Calculated properties

AlMoO2 (space group R-3m), at 8 GPa
functional: DFT-PBEsol
volume: 11 Å³ per atom

Pd9Mn7 (space group I4/mmm)
functional: DFT-r2SCAN
rms displacement along one axis at 0 K (Mn): 0.043 Å
rms displacement along one axis at 0 K (Pd): 0.036 Å

Cu2W5V3 (space group R-3m)
functional: DFT-r2SCAN
density: 13.67 g/cm³
energy above competing phases: 224 meV/atom
cohesive energy: 6.02 eV/atom
states at Fermi level: 0.63 per eV per atom

YBiO2S (space group P3m1)
functional: DFT-r2SCAN
theoretical least direct gap: 3.28 eV
theoretical band gap with spin-orbit coupling: 2.04 eV

TaN(10-10) [P-6m2] on top of FeAs2(101)
functional: r2SCAN+rVV10
shortest distance across: 1.98 Å
interface dipole: 0.89 eV

GaSr2 (space group C2/m)
functional: r2SCAN+rVV10
theoretical band gap: 0.0 eV

Gd4AsSe3 (space group R-3m), temperature: 300
functional: DFT-r2SCAN
remark: without scattering by electrons or spins; metallic, and in good metals electrons carry most of the heat; the lattice part leaves out scattering by electrons, so may be too high
lattice thermal conductivity in its best direction at 300 K by the Boltzmann equation in r2SCAN: 15.17 W/(m K)
mean lattice thermal conductivity with one isotope of each element at 300 K by the Boltzmann equation in r2SCAN: 15.42 W/(m K)
lattice thermal conductivity along a at 300 K by the Boltzmann equation in r2SCAN: 15.17 W/(m K)
lattice thermal conductivity along b at 300 K by the Boltzmann equation in r2SCAN: 15.17 W/(m K)
lattice thermal conductivity along c at 300 K by the Boltzmann equation in r2SCAN: 14.96 W/(m K)

Al2PtIrCa (space group P4/nmm), 193Ir Mössbauer spectrum
functional: DFT-r2SCAN
isomer shift against Ir metal (Ir): 0.38 mm/s

HfGa2F6 (space group P4_2/mnm)
functional: DFT-r2SCAN
electrons per atom (filled shells, F 2p): 5.6
band centre from the valence band top (filled shells, F 2p): -4.24 eV

cubic Laves phase Pt2Ca, (100)-oriented surface, terminated by 2 Pt over Ca
functional: DFT-r2SCAN
work function: 4.5 eV

NaAgC2N2 (space group C2/c)
functional: DFT-r2SCAN
field gradient Vzz (C): -6.43 ×10²¹ V/m²
field gradient's asymmetry (C): 0.00
field gradient Vzz (N): -7.68 ×10²¹ V/m²
field gradient's asymmetry (N): 0.01
quadrupole coupling size (N): 3.80 MHz
highest NQR line (N): 2.86 MHz

CuPd6Nb (space group Amm2), +3% biaxial strain in the (010) plane
functional: MS-B86bl
density of states within about 0.4 eV of the Fermi level: 0.764 states/eV per atom

monoclinic Lu2O3
functional: DFT-r2SCAN
electron density of states mass: 1.0 m_e
effective density of conduction states at 300 K: 2.6e+19 per cm³
distance to the next conduction band: 0.59 eV
hole mass: 2.9 m_e
hole density of states mass: 4.8 m_e
effective density of valence states at 300 K: 2.6e+20 per cm³

CuRaS3 (space group P2_1)
functional: r2SCAN+rVV10
field gradient Vzz (Ra): 7.82 ×10²¹ V/m²
field gradient's asymmetry (Ra): 0.25
field gradient Vzz (Cu): -4.31 ×10²¹ V/m²
field gradient's asymmetry (Cu): 0.05
quadrupole coupling size (Cu): 22.9 MHz
highest NQR line (Cu): 11.5 MHz

Pd3La4Te8 (space group P-4m2)
functional: r2SCAN+rVV10
mean interband ε2 from 800 to 2500 nm: 5.8

NiAgNa2O4 (space group P2/m)
functional: r2SCAN+U
other spins edge below the valence band top: 0.05 eV
other spins edge above the conduction band bottom: 0.04 eV